Computed values

Within hybrid DFT (HSE06), HgCd2PbSe4 (Aem2, no. 39) is found to have a volume of the conventional unit cell of 1014 Å³ and a number of formula units Z of 4. Within DFT (PBEsol), LaInSi (Pmmm) is found to have a volume of the conventional unit cell of 147.0 Å³ and a number of atoms in the cell of 6. Within AM05, zinc-blende HgSe (F-43m) is found to have a volume of the conventional unit cell of 234.5 Å³ and a number of formula units Z of 4. Ga2Rh3Sc2 (C2/m, no. 12) was studied in DFT (r2SCAN), where its volume of the conventional unit cell equals 225.0 Å³ and its number of atoms in the cell equals 14. Within vdW-DF3-opt2, full-Heusler SnFe2Ti is found to have a volume of the conventional unit cell of 215.2 Å³ and a number of formula units Z of 4. Within r2SCAN+rVV10, KFrBr2 (R-3m, no. 166) is found to have a volume of the conventional unit cell (hexagonal axes) of 501.5 Å³ and a number of formula units Z of 3. TmAuMo2O8 (Pmmn) was studied in hybrid DFT (HSE06), where its volume of the conventional unit cell (24 atoms) equals 434.2 Å³. Within DFT (PBEsol), Sc4SiO8 (C2/m) is found to have a volume of the conventional unit cell (Z = 2) of 291.3 Å³ and a volume per atom of 11.20 Å³. Within PET-OMAD-S (machine-learned potential), Ru2VTiN2 (Imm2, no. 44) is found to have a volume of the conventional unit cell (Z = 2) of 132.4 Å³. Within HSE12s, anti-Ruddlesden–Popper Ca4As2O is found to have a volume of the conventional unit cell of 317.2 Å³, a number of atoms in the cell of 14 and a volume per atom of 22.66 Å³. Within DFT (PBEsol), Zn6Pd3TiZr2 (Imm2, no. 44) is found to have a volume of the conventional unit cell (24 atoms) of 365.8 Å³ and a volume per atom of 15.24 Å³. Within r2SCAN+rVV10, GaInMgS4 (I-4, no. 82) is found to have a volume of the conventional unit cell (Z = 2) of 323.8 Å³ and a volume per atom of 23.13 Å³. ZrTaCSi (R3m) was studied in PET-OMat-S (machine-learned potential), where its volume of the conventional unit cell (hexagonal axes, Z = 3) equals 181.7 Å³. MoP4 (C2/c, no. 15) was studied in r2SCAN+rVV10, where its volume of the conventional unit cell (Z = 4) equals 323.6 Å³. SnGa2MnO6 (P-6m2, no. 187) was studied in DFT (PBEsol), where its volume of the conventional unit cell (10 atoms) equals 114.2 Å³ and its volume per atom equals 11.42 Å³. SiGe (Iba2, no. 45) was studied in DFT (r2SCAN), where its volume of the conventional unit cell equals 313.4 Å³ and its number of formula units Z equals 8. Within DFT (r2SCAN), SrPt2InSn (P21/m) is found to have a volume of the conventional unit cell (10 atoms) of 233.3 Å³ and a volume per atom of 23.33 Å³. Within vdW-DF2, rock-salt MgO is found to have a volume of the conventional unit cell (Z = 4) of 80.46 Å³. VS2 (P3, no. 143) was studied in r2SCAN+rVV10, where its volume of the conventional unit cell (78 atoms) equals 1426 Å³. Within vdW-DF2, BaS2 (I4/mcm, no. 140) is found to have a volume of the conventional unit cell (Z = 4) of 355.2 Å³. PdLi2Sr (Cmcm, no. 63) was studied in DFT (r2SCAN), where its volume of the conventional unit cell equals 377.4 Å³ and its number of formula units Z equals 4. Within DFT (r2SCAN), PtThSi (I41md, no. 109) is found to have a volume of the conventional unit cell (Z = 4) of 256.2 Å³. rhombohedral Ni3Se2 (R32, no. 155) was studied in CHGNet 0.3.0 (machine-learned potential), where its volume of the conventional unit cell (hexagonal axes, 15 atoms) equals 228.2 Å³. Co6WTi (Cmmm, no. 65) was studied in DFT (r2SCAN), where its volume of the conventional unit cell (64 atoms) equals 728.3 Å³ and its volume per atom equals 11.38 Å³. Pd3Cs2Te4 (Fmmm, no. 69) was studied in hybrid DFT (HSE06), where its volume of the conventional unit cell (36 atoms) equals 1266 Å³. Within r2SCAN+rVV10, TlCsGe2I6 (R3, no. 146) is found to have a volume of the conventional unit cell (hexagonal axes, Z = 3) of 1234 Å³. Within PET-MAD-S 1.6 (machine-learned potential), LiAgS (Cmcm, no. 63) is found to have a volume of the conventional unit cell of 229.4 Å³ and a number of atoms in the cell of 12. zinc-blende BP (F-43m, no. 216) was studied in DFT (LDA), where its volume of the conventional unit cell (8 atoms) equals 90.69 Å³. Within DFT (PBEsol), Au3PdHf2 (P4mm, no. 99) is found to have a volume of the conventional unit cell of 105.4 Å³ and a number of atoms in the cell of 6. In2ScYN4 (R3m, no. 160) was studied in PET-OMat-S+D3(BJ) (machine-learned potential), where its volume of the conventional unit cell (hexagonal axes, Z = 3) equals 305.8 Å³ and its volume per atom equals 12.74 Å³. CoIr5Ta2 (Amm2, no. 38) was studied in DFT (PBEsol), where its volume of the conventional unit cell (Z = 2) equals 227.9 Å³ and its volume per atom equals 14.24 Å³. Within PET-OMat-S (machine-learned potential), Al4CuRu (P4/mmm, no. 123) is found to have a volume of the conventional unit cell of 99.82 Å³ and a number of atoms in the cell of 6.